DFT results

We ran r2SCAN, intrinsic part, bands filled at 300 K on Hf$_{5}$Sn$_{3}$C (P6$_{3}$/mcm) and found that its SHC for spin along the spin-current direction (r2SCAN) is 193 ħ/e S/cm and its spin-Hall conductivity (SHC) at the r²SCAN level is -330 ħ/e S/cm.